DFT results

Formula, Space group, Functional, Remark, Result
TiSnSSe3, Cm, rVV10, -, unit-cell volume 291.3 Å³; number of formula units Z 2
ordered Hf₀.₂₅Ti₀.₂₅Zr₀.₅O₂, P4̄2m, GGA-PBE, -, unit-cell volume (12 atoms) 132.2 Å³
La₂YO₂, I4/mmm, GGA-PBEsol, -, unit-cell volume (10 atoms) 280.1 Å³; volume per atom 28.01 Å³
La₂O, Cmc2₁, GGA-PBEsol, -, unit-cell volume 294.6 Å³; number of atoms in the cell 12; volume per atom 24.55 Å³
LaLi3Al2, P6/mmm, vdW-DF-cx, -, unit-cell volume (Z = 1) 126.9 Å³
PtNiAl₂, Fm3̄m, LDA, -, unit-cell volume (Z = 4) 203.8 Å³
CuAu-type copper indium diselenide, -, PBEsol+D3(BJ), -, unit-cell volume (Z = 1) 93.50 Å³; volume per atom 23.37 Å³
bismuth vanadate, I4₁/acd, r²SCAN, -, unit-cell volume 1364 Å³; number of atoms in the cell 96
Al₇P₂As₃N₂, R3m, GGA-PBEsol, -, "unit-cell volume (hexagonal axes, Z = 3) 768.8 Å³; volume per atom 18.31 Å³"
VFe₂Rh, I4/mmm, GGA-PBEsol, doubtful, unit-cell volume 93.78 Å³; number of formula units Z 2
chromium(III) oxychloride, Pmmn, rev-vdW-DF2, -, unit-cell volume 94.54 Å³; number of formula units Z 2
Ni6Zn2N, P4/mmm, r2SCAN-L, -, unit-cell volume (9 atoms) 97.70 Å³; volume per atom 10.86 Å³
SrZnGa₂O₅, C2, r²SCAN, -, unit-cell volume 230.3 Å³; number of atoms in the cell 18
KBaSbO4, I4mm, r²SCAN, -, unit-cell volume 218.1 Å³; number of formula units Z 2; volume per atom 15.58 Å³
1T-tin diselenide, -, PET-OMat-S+D3(BJ) (machine-learned potential), -, unit-cell volume (Z = 1) 77.16 Å³; volume per atom 25.72 Å³
kesterite copper zinc germanium selenide, -, r2SCAN+rVV10, -, unit-cell volume (Z = 2) 343.5 Å³
KBaP, F4̄3m, LDA, -, unit-cell volume (12 atoms) 411.9 Å³; volume per atom 34.32 Å³
Zr2N2Po, P21/c, r²SCAN, -, unit-cell volume 382.0 Å³; number of formula units Z 4
KScTi₂O₆, P4/mmm, r²SCAN, -, unit-cell volume 112.6 Å³; number of atoms in the cell 10
LaIr3Si2, P6/mmm, r2SCAN+rVV10, -, unit-cell volume 99.98 Å³; number of formula units Z 1
ordered Mg₀.₄Zn₀.₆O, Imm2, MACE-MPA-0 (machine-learned potential), -, unit-cell volume 246.6 Å³; number of atoms in the cell 20
ordered Sn₀.₅Ge₀.₅Te₁.₂₅Se₀.₇₅, P1, GGA-PBEsol, -, unit-cell volume (12 atoms) 383.2 Å³; volume per atom 31.94 Å³
Rb₃Sr₂NpO₆, C2/m, r2SCAN+U, -, unit-cell volume (Z = 2) 447.8 Å³; volume per atom 18.66 Å³
La₂PdZnAs₂O₂, P4̄m2, GGA-PBEsol, -, unit-cell volume 144.7 Å³; number of atoms in the cell 8; volume per atom 18.08 Å³